Fm-3m Rh(110) on Pna21 ZnSiN2(010) by r2SCAN+rVV10 => minimum distance across the interface d_min 2.02 angstrom, interface dipole -0.41 eV
TiN(100) [Fm-3m] on top of PtP₂(100) [Pa-3] by r2SCAN+rVV10 => minimum distance across the interface d_min 2.55 angstrom, interface dipole -3.11 eV